Q: What does r2SCAN+U give for SrNiPuO6 (C2/c)?
A: The distance to the convex hull is 124 meV per atom and the ρ_calc is 6.31 g/cm³.

Q: What does r2SCAN+U give for monoclinic Li2MnO3?
A: The distance to the convex hull is 0.0 meV per atom and the ρ_calc is 3.93 g/cm³.
As measured, it has a density of 3.9 g/cm³ (monoclinic).

Q: What does r2SCAN+U give for CuInVO5 (P21/c)?
A: The distance to the convex hull is 1 meV per atom and the ρ_calc is 5.17 g/cm³.

Task: estimate the r2SCAN+rVV10 result for Cs6H2BrF3 (C2/m).
Answer: distance to the convex hull 45 meV per atom, E_coh 2.98 eV atom⁻¹ and ρ_calc 4.13 g/cm³

Task: estimate the r2SCAN+rVV10 result for PdSe4S2Br2 (P-1).
Answer: distance to the convex hull 28 meV per atom, E_coh 2.85 eV atom⁻¹ and ρ_calc 4.53 g/cm³

Q: What does r2SCAN+rVV10 give for C12H11NO2S2 (P-1)?
A: The distance to the convex hull is 239 meV per atom, the E_coh is 4.92 eV atom⁻¹ and the ρ_calc is 1.60 g/cm³.

Task: estimate the r2SCAN+rVV10 result for Y3AlS (Pnma).
Answer: distance to the convex hull 20 meV per atom, E_coh 5.09 eV atom⁻¹ and ρ_calc 4.29 g/cm³

Task: estimate the r²SCAN result for CaFeOSe (Cmc21).
Answer: distance to the convex hull 45 meV per atom, E_coh 4.86 eV atom⁻¹ and ρ_calc 4.22 g/cm³